Task: estimate the r2SCAN+rVV10 result for tetragonal NH4In8(PH4)I10 (P-4).
Answer: unit cell volume (Z = 1) 761.9 Å³ and volume per atom 27.21 Å³